According to r2SCAN+U, a neutral O monovacancy (V<sub>O</sub>) in cubic WAs<sub>2</sub>O<sub>7</sub> (space group P2<sub>1</sub>3) has a change in total cell magnetization due to one vacancy of 0.00 Bohr magnetons. According to r2SCAN meta-GGA, a neutral Cd monovacancy (V<sub>Cd</sub>) in tetragonal GaCd<sub>2</sub>CuSe<sub>4</sub> (space group I-42m) has a change in total cell magnetization due to one vacancy of 0.65 Bohr magnetons. According to r2SCAN meta-GGA, a neutral O vacancy in Y6NbO12 (space group R-3) has a change in total cell magnetization due to one vacancy of -2.1 Bohr magnetons.